Computed values

MgK2SiTe4 (space group I-42m, No. 121)
functional: r²SCAN+rVV10
average Bader charge of K: 0.79 e
average Bader charge of Mg: 1.60 e
average Bader charge of Si: 0.85 e
average Bader charge of Te: -1.01 e

MgRb2ICl3 (space group Immm, No. 71)
functional: PBEsol
harmonic average of the effective mass of holes over crystal directions: 1.232 m₀
ω_max(Γ) of the simulation cell: 264.4 cm-1